Simulation summary

RhCu3H (space group P3m1) | r2SCAN | cell volume V: 258.0 Å³ | number of atoms in the cell: 25